Task: estimate the DFT-r2SCAN result for AgSc2Ge2 (#127).
Answer: nearest neighbours (Ge–Ge) 2.48 Å, nearest neighbours (Ag–Ge) 2.69 Å and nearest neighbours (Sc–Ge) 2.77 Å

Task: estimate the DFT-r2SCAN result for Zn2Sr (#194).
Answer: nearest neighbours (Zn–Zn) 2.70 Å and nearest neighbours (Sr–Zn) 3.25 Å